Calculated properties

Compound & Space group & Theory & Onset of direct absorption at 1 per μm [eV] & Calculated onset above band gap [eV] & Onset of direct absorption at 10 per μm [eV] & Direct absorption at 589 nm [per μm] & Efficiency of an ideal solar cell 0.5 μm thick by direct absorption [%] \\
\hline
La2O2(SO4) & I-42m & r²SCAN shifted to the HSE06 gap & 6.81 & 0.08 & 6.93 & 0.00 & 0.0 \\
KNpO$_{8}$S$_{2}$ & P$\bar{1}$ & r²SCAN shifted to the HSE06 gap & 4.15 & 0.06 & 6.29 & 0.00 & 0.0 \\
TlCr(SO4)2 & C2/m & r²SCAN+U shifted to the HSE06 gap & 5.07 & 0.18 & 5.67 & 0.00 & 0.0 \\
C$_{26}$H$_{36}$N$_{2}$O$_{10}$Zn & C2 & r²SCAN+rVV10 shifted to the HSE06 gap & 5.04 & 0.03 & 5.07 & 0.00 & 0.0 \\